Calculated properties

[r2SCAN + spin-orbit coupling] inverse perovskite Ca3SnO, mobile electrons (remark: The undoped crystal's own electrons and holes change the coefficient by 10 μV/K or more up to 10¹⁸ per cm³ at 300 K, up to 10¹⁹ at 600 K and up to 10²⁰ at 900 K, and the second set's often at heavier doping and lower temperature too. Those values hang on the gap, and on giving electrons and holes the same relaxation time. r2SCAN usually makes a gap too narrow. HSE06 gives these bands a gap of 0.23 eV): Seebeck coefficient S at room temperature and doping concentration 1e+18 cm⁻³ = -110 μV K⁻¹, Seebeck coefficient S at room temperature and doping concentration 1e+19 cm⁻³ = -117 μV K⁻¹, Seebeck coefficient S at room temperature and doping concentration 1e+20 cm⁻³ = -50 μV K⁻¹
[r2SCAN+U] rhombohedral NiTi(PO4)2 (space group R3): magnetization M = 0.00 Bohr magnetons per atom
[r2SCAN+U] trigonal LaCoTeO6 (space group P312): phonon cut-off frequency ν_max = 732 cm⁻¹, frequency of the uppermost LO branch as q → 0 = 731 cm⁻¹, phonon band centre = 393 cm⁻¹, Debye temperature from the mean phonon frequency = 755 K, largest gap in the phonon spectrum = 96 cm⁻¹, ZPE = 73.2 meV per atom
[r2SCAN meta-GGA] orthorhombic CdPb3TeSSe2 (space group Amm2): calculated electronic band gap = 0.00 eV
[r2SCAN+rVV10 with HSE06 band edges] monoclinic TiSnO3 (space group P2_1/m), point defect F_O, site 2e at 0.81 0.25 0.33, in the growth that favours it most: defect formation energy of the +1 charge state for EF at the valence band edge = -1.38 eV, defect formation energy of the 0 charge state for EF at the valence band edge = 0.80 eV, defect formation energy of the -1 charge state for EF at the valence band edge = 3.46 eV
[r2SCAN+rVV10] monoclinic CaSb2F12 (space group C2): exfoliation energy (E_exf) = 13.7 meV/Å^2, E_exf = 20 meV per atom, monolayer ionization energy = 11.21 eV
[PET-OMat-S (machine-learned potential)] Y2Sc2InN5 (space group R3m): lowest zone-center optical phonon frequency (negative if imaginary) = 81.73 cm⁻¹, directionally averaged lattice thermal conductivity κL at room temperature = 6.867 W/m·K, κL perpendicular to c at room temperature = 7.577 W/m·K, lattice contribution to the c-axis thermal conductivity at room temperature = 5.449 W/m·K, average lattice thermal conductivity of the isotopically pure crystal at room temperature = 6.870 W/m·K
[r2SCAN meta-GGA] monoclinic ScAlN2 (space group P2/m), neutral point defect V_N (site 3 of 4), 24-atom cell, from the pure elements: ΔEf = 4.10 eV
[r2SCAN meta-GGA] monoclinic Ta3Fe (space group P2_1/m): 5d-projected electron count per Ta site in the occupied bands = 4.0, centre of gravity of the occupied Ta 5d states with respect to the Fermi energy = -2.34 eV, 3d-projected electron count per Fe site in the occupied bands = 6.9, centre of gravity of the occupied Fe 3d states with respect to the Fermi energy = -2.30 eV
[r2SCAN meta-GGA] trigonal Fe2Si3 (space group P-3m1): 3d-projected electron count per Fe site in the occupied bands = 7.3, centre of gravity of the occupied Fe 3d states with respect to the Fermi energy = -2.01 eV, 3p-projected electron count per Si site in the occupied bands = 2.8, centre of gravity of the occupied Si 3p states with respect to the Fermi energy = -5.03 eV
[G0W0@r2SCAN] cubic Sr2Si (space group Fm-3m), start: r²SCAN: minimum direct band gap Eg (G0W0 on r2SCAN) = 1.00 eV, lowest direct bandgap relative to the fundamental bandgap (one-shot GW from r2SCAN) = 0.00 eV
[r2SCAN meta-GGA] Li3ScBr4Cl2 (space group C2): distance to the convex hull = 9 meV per atom, atomisation energy per atom = 3.62 eV per atom, crystal density = 3.17 g/cc